Calculated properties

## RbCr2HfO8 in C2/m
r2SCAN+U results
calculated whole band gap of the insulating spin: 3.08 eV

## CdLi3F6 in R3
DFT-r2SCAN results
calculated whole band gap of the insulating spin: 6.77 eV